Simulation summary

Calculations on Sr2CuOsO6 (space group I4/m) with r2SCAN+U yield a plasma frequency of 1.60 eV, a rms Fermi velocity of 1.72 ×10⁵ m/s, a resistivity times mean free path of 35.9 ×10⁻¹⁶ Ω m², a lowest plasma frequency of 1.42 eV, a highest plasma frequency of 1.68 eV and a resistivity times mean free path along best axis of 35.4 ×10⁻¹⁶ Ω m². Calculations on the radium lanthanum zinc sulfide RaLa2ZnS5 (space group I4/mcm) with r2SCAN+rVV10 shifted to the HSE06 gap yield a refractive index at 589 nm (across c) of 2.64 and a refractive index at 589 nm (along c) of 2.59. Calculations on a sheet of WMo2S6 (+3% biaxial strain in its plane) with G0W0+BSE yield a binding energy of the lowest direct exciton of 0.457 eV. Calculations on the barium nickel indium oxide BaNiInO4 (space group P21) with r2SCAN+U yield a largest atomic moment of 1.91 μB, a magnetisation of 0.00 T and a lead of parallel spins over the best other order of -4 meV per magnetic atom. With r2SCAN meta-GGA, we obtain for Al8P3As4Sb (space group Pm) an electron effective mass of 0.30 m_e. Calculations on Si at the As position in strontium zinc arsenide Sr2Zn2As3 (space group C2/m) (atomic position 4i: 0.11, 0, 0.96) with HSE06 hybrid DFT yield a transition level above valence band (0/-1) of 0.02 eV and a transition level below conduction band (0/-1) of 0.64 eV. With r2SCAN + SOC, we obtain for valence-band holes in C16H16CdO10S (space group C2) (remark: The holes are so heavy that they may hop rather than move in bands, which the calculation assumes) a highest power factor over relaxation time (300 K) of 3.6 ×10¹⁰ W/(m K² s), a highest power factor over relaxation time (600 K) of 3.1 ×10¹⁰ W/(m K² s) and a highest power factor over relaxation time (900 K) of 2.4 ×10¹⁰ W/(m K² s). Calculations on Ge2Si2Ta3Te4Zr (space group Fmm2) with rVV10 yield a formation energy of -0.31 eV/atom.